Q: What does r2SCAN give for O2 Te1 (space group Fdd2, No. 43) (+1.5% shear strain between [100] and [010])?
A: The lowest zone-center optical phonon frequency (negative if imaginary) is 143.0 cm-1.

Q: What does PBEsol give for O4 Sr1 (space group C2/c, No. 15)?
A: The lowest zone-center optical phonon frequency (negative if imaginary) is 67.04 cm-1.

Task: estimate the HSE06 result for Fr4Na4Te3Se (space group I4mm) (+1% uniaxial strain along [110]).
Answer: lowest zone-center optical phonon frequency (negative if imaginary) 27.05 cm-1

Q: What does PBEsol give for Co1 Ga1 Hf1 Os1 (space group F-43m, No. 216) (on the lattice of HfFeCoGa)?
A: The lowest zone-center optical phonon frequency (negative if imaginary) is 213.9 cm-1.

Q: What does PBEsol give for Ag1 La2 Y1 (space group P4mm, No. 99)?
A: The lowest zone-center optical phonon frequency (negative if imaginary) is 61.74 cm-1.

Task: estimate the r2SCAN result for Cs1 In1 O4 Rb1 Sc1 (space group P2/m, No. 10).
Answer: lowest zone-center optical phonon frequency (negative if imaginary) 59.78 cm-1, ⟨ε∞⟩ 3.958 and polarization-averaged long-wavelength refractive index 1.990

Task: estimate the r2SCAN result for Br4 In2 K1 Na1 (space group P2/m, No. 10).
Answer: lowest zone-center optical phonon frequency (negative if imaginary) 16.46 cm-1, ⟨ε∞⟩ 3.687 and polarization-averaged long-wavelength refractive index 1.920

Q: What does PBEsol give for Ti2GaN (space group R-3m) (at 5 GPa)?
A: The lowest zone-center optical phonon frequency (negative if imaginary) is 141.0 cm-1.

Task: estimate the r2SCAN+D3(BJ) result for Ga5 In3 S3 Se5 (space group P3m1, No. 156) (at 3 GPa).
Answer: lowest zone-center optical phonon frequency (negative if imaginary) 19.07 cm-1

Task: estimate the r2SCAN result for Fe1 In2 Mn1 (space group Fm-3m, No. 225).
Answer: lowest zone-center optical phonon frequency (negative if imaginary) 113.9 cm-1

Task: estimate the PET-OMAD-S (machine-learned potential) result for C1 Si2 Sn5 (space group P3m1, No. 156) (at 2 GPa).
Answer: lowest zone-center optical phonon frequency (negative if imaginary) 18.42 cm-1

Task: estimate the MACE-MPA-0 (machine-learned potential) result for Ag2LaYSe4 (space group P2/m).
Answer: lowest zone-center optical phonon frequency (negative if imaginary) 13.45 cm-1

Task: estimate the HSE06 result for Al1 Cd1 La1 Y1 (space group F-43m, No. 216) (on the lattice of MgLaYAl).
Answer: lowest zone-center optical phonon frequency (negative if imaginary) 104.1 cm-1

Q: What does r2SCAN give for tetragonal BaWO4?
A: The lowest zone-center optical phonon frequency (negative if imaginary) is 62.18 cm-1.

Q: What does HISS give for Ba2 Cu1 Pd1 (space group R3m, No. 160)?
A: The lowest zone-center optical phonon frequency (negative if imaginary) is 52.09 cm-1.

Q: What does r2SCAN give for CsRbTe (space group P4/nmm) (+1.5% biaxial strain in the (001) plane)?
A: The lowest zone-center optical phonon frequency (negative if imaginary) is 39.11 cm-1, the ⟨ε∞⟩ is 3.244, the polarization-averaged long-wavelength refractive index is 1.801 and the birefringence Δn (ne − no) is -0.002.

Q: What does PBEsol give for La3 N1 O1 S2 (space group C2/m, No. 12) (+1.5% shear strain between [100] and [010])?
A: The lowest zone-center optical phonon frequency (negative if imaginary) is 62.71 cm-1, the ⟨ε∞⟩ is 6.353 and the polarization-averaged long-wavelength refractive index is 2.521.

Task: estimate the PET-OMAD-S (machine-learned potential) result for AlTa4W5 (space group P4/mmm).
Answer: lowest zone-center optical phonon frequency (negative if imaginary) 44.16 cm-1

Q: What does PBEsol give for Ruddlesden-Popper K3Zn2F7?
A: The lowest zone-center optical phonon frequency (negative if imaginary) is 62.68 cm-1, the ⟨ε∞⟩ is 2.297, the polarization-averaged long-wavelength refractive index is 1.516 and the birefringence Δn (ne − no) is -0.010.

Task: estimate the MEAM (force field) result for Fe7 Mn1 (space group Fm-3m, No. 225) (on the lattice of MnNi7).
Answer: lowest zone-center optical phonon frequency (negative if imaginary) 105.9 cm-1

Task: estimate the PET-OMAD-S+D3(BJ) (machine-learned potential) result for Sr2ZnSbBi (space group Pmmn).
Answer: lowest zone-center optical phonon frequency (negative if imaginary) 31.96 cm-1

Task: estimate the PET-OMAD-S (machine-learned potential) result for Mo1 Ta1 Ti2 W2 (space group Amm2, No. 38).
Answer: lowest zone-center optical phonon frequency (negative if imaginary) 108.1 cm-1

Q: What does PBEsol give for Ga3 Ir2 Pd1 (space group P4/mmm, No. 123) (+3% shear strain between [100] and [001])?
A: The lowest zone-center optical phonon frequency (negative if imaginary) is 53.31 cm-1.

Task: estimate the PBEsol result for Mo4 W5 (space group P-3m1, No. 164) (+3% shear strain between [1-100] and [0001]).
Answer: lowest zone-center optical phonon frequency (negative if imaginary) 115.4 cm-1